Calculated properties

Task: estimate the r2SCAN+rVV10 result for melt-quenched amorphous SiN₀.₁₃₆ (2.424 g/cm3) (remark: a learned potential made the glass).
Answer: vibrational entropy at 300 K 2.25 k_B per atom and zero-point energy 67.3 meV/atom

Q: What does r2SCAN+rVV10 give for amorphous Al34Sn32In20Ga14 oxide (remark: a learned potential made the glass)?
A: The vibrational entropy at 300 K is 2.15 k_B per atom and the zero-point energy is 74.8 meV/atom.

Q: What does r2SCAN+rVV10 give for melt-quenched amorphous B₂₅.₄Mg₂₂.₅O₃₅.₅N₁₆.₇ (remark: a learned potential made the glass)?
A: The vibrational entropy at 300 K is 1.58 k_B per atom and the zero-point energy is 108 meV/atom.

Task: estimate the r2SCAN+rVV10 result for melt-quenched amorphous Al₂₃.₆Si₉.₅K₈.₃O₅₈.₆ (remark: a learned potential made the glass; the cells have voids).
Answer: vibrational entropy at 300 K 2.00 k_B per atom and zero-point energy 88.1 meV/atom

Task: estimate the r2SCAN+rVV10 result for melt-quenched amorphous InGeTe (atomic ratio In:Ge:Te = 12:17:71) (remark: a learned potential made the glass).
Answer: vibrational entropy at 300 K 5.83 k_B per atom and zero-point energy 18.8 meV/atom

Q: What does r2SCAN+rVV10 give for melt-quenched amorphous Hf₂₄.₇Ti₈.₇O₆₆.₇ (remark: a learned potential made the glass)?
A: The vibrational entropy at 300 K is 2.33 k_B per atom and the zero-point energy is 69.7 meV/atom.

Q: What does r2SCAN+rVV10 give for melt-quenched amorphous AsTeSe (atomic ratio As:Te:Se = 5:28:67) (remark: a learned potential made the glass)?
A: The vibrational entropy at 300 K is 5.62 k_B per atom and the zero-point energy is 21.6 meV/atom.

Task: estimate the r2SCAN+rVV10 result for melt-quenched amorphous Si₂₄.₆Mg₆.₈Ba₄.₄Al₄O₄₈.₂N₁₂.₁ (remark: a learned potential made the glass).
Answer: vibrational entropy at 300 K 1.83 k_B per atom and zero-point energy 94.8 meV/atom